{"formula": "2H-YCuO2", "xc": "r²SCAN", "mean Bader charge on yttrium atoms [e]": 2.23, "mean Bader charge on copper atoms [e]": 0.54, "mean Bader charge on oxygen atoms [e]": -1.39}
{"formula": "Ti2VO3(PO4)", "sg": "P1, #1", "xc": "r²SCAN+U and HSE06", "static relative permittivity": 11.3}
{"formula": "Au8InAl2", "sg": "C2/m", "xc": "r²SCAN", "interband ε_2 at 0.5 eV": 104, "interband ε_2 at 0.75 eV": 59, "interband ε_2 at 1 eV": 48, "interband ε_2 at 1.25 eV": 36, "interband ε_2 at 1.5 eV": 26, "interband ε_2 at 2 eV": 16}
{"formula": "olivine-type Mg2GeSe4", "case": "N_{Se} defect, 4c site (0.07, 0.25, 0.75)", "xc": "r²SCAN with HSE06 band edges", "remark": "further charges may be stable", "(0/−) acceptor level above the valence band [eV]": 0.62, "(0/−) acceptor level below the conduction band [eV]": 1.81}